Calculated properties

r2SCAN gives hexagonal AuN2Re [P63/mmc] a net magnetic moment of 0.0 μB per atom.
rVV10 gives monoclinic CuO2Sn [C2/m] (ε_biax = -3% in the (010) plane) a net magnetic moment of 0.0 μB per atom.
r2SCAN+rVV10 gives tetragonal AgBr6K4 [P4/mnc] a net magnetic moment of 0.0 μB per atom.
r2SCAN+U predicts that triclinic MgNb4O12V [P1] has a net magnetic moment of 0.0 μB per atom.